DFT results

UHSe (space group P-6m2) / r²SCAN / average QTAIM atomic volume of U: 20.4 Å³ / average QTAIM atomic volume of H: 7.3 Å³ / average QTAIM atomic volume of Se: 26.8 Å³
CaTi2O5 (space group Pbam) / r²SCAN / average QTAIM atomic volume of Ca: 11.8 Å³ / average QTAIM atomic volume of Ti: 7.2 Å³ / average QTAIM atomic volume of O: 13.7 Å³
S phase (MgCuAl2) / r²SCAN / average QTAIM atomic volume of Mg: 6.4 Å³ / average QTAIM atomic volume of Cu: 28.5 Å³ / average QTAIM atomic volume of Al: 15.0 Å³
La6IrO12 (space group R-3) / r²SCAN / average QTAIM atomic volume of La: 19.0 Å³ / average QTAIM atomic volume of Ir: 11.2 Å³ / average QTAIM atomic volume of O: 15.0 Å³
TaNbPd2 (space group Pmmm) / r²SCAN / average QTAIM atomic volume of Ta: 14.8 Å³ / average QTAIM atomic volume of Nb: 14.4 Å³ / average QTAIM atomic volume of Pd: 17.6 Å³
Cr3Mn3B4 (space group Amm2) / r²SCAN / average QTAIM atomic volume of Cr: 8.9 Å³ / average QTAIM atomic volume of Mn: 9.5 Å³ / average QTAIM atomic volume of B: 8.6 Å³
WIrZn (space group P4/nmm) / r²SCAN / average QTAIM atomic volume of W: 14.6 Å³ / average QTAIM atomic volume of Ir: 17.1 Å³ / average QTAIM atomic volume of Zn: 11.9 Å³
Li5CuTe3 (space group C2/c) / r²SCAN / average QTAIM atomic volume of Li: 4.0 Å³ / average QTAIM atomic volume of Cu: 18.7 Å³ / average QTAIM atomic volume of Te: 53.0 Å³
Ca2SnI6 (space group P-31m) / r2SCAN+rVV10 / average QTAIM atomic volume of Ca: 14.6 Å³ / average QTAIM atomic volume of Sn: 25.0 Å³ / average QTAIM atomic volume of I: 51.2 Å³
NaPb2LaI8 (space group P2/m) / r2SCAN+rVV10 / average QTAIM atomic volume of Na: 10.2 Å³ / average QTAIM atomic volume of Pb: 26.9 Å³ / average QTAIM atomic volume of La: 23.3 Å³ / average QTAIM atomic volume of I: 53.0 Å³
BaSrMg2 (space group P4/mmm) / r²SCAN / average QTAIM atomic volume of Ba: 35.8 Å³ / average QTAIM atomic volume of Sr: 26.7 Å³ / average QTAIM atomic volume of Mg: 47.5 Å³
SrPtZn2Sn (space group Imm2) / r²SCAN / average QTAIM atomic volume of Sr: 19.2 Å³ / average QTAIM atomic volume of Pt: 28.2 Å³ / average QTAIM atomic volume of Zn: 18.6 Å³ / average QTAIM atomic volume of Sn: 24.7 Å³
Y2Cu3Ga5 (space group Ibam) / r²SCAN / average QTAIM atomic volume of Y: 16.0 Å³ / average QTAIM atomic volume of Cu: 16.4 Å³ / average QTAIM atomic volume of Ga: 18.0 Å³
Mg2Ni12Si7 (space group P-6) / r²SCAN / average QTAIM atomic volume of Mg: 5.6 Å³ / average QTAIM atomic volume of Ni: 12.6 Å³ / average QTAIM atomic volume of Si: 13.0 Å³
MgRhSi3 (space group Imm2) / r²SCAN / average QTAIM atomic volume of Mg: 6.4 Å³ / average QTAIM atomic volume of Rh: 23.4 Å³ / average QTAIM atomic volume of Si: 16.3 Å³
Sr2MgNiIn6 (space group P-3m1) / r²SCAN / average QTAIM atomic volume of Sr: 21.5 Å³ / average QTAIM atomic volume of Mg: 8.5 Å³ / average QTAIM atomic volume of Ni: 16.5 Å³ / average QTAIM atomic volume of In: 32.5 Å³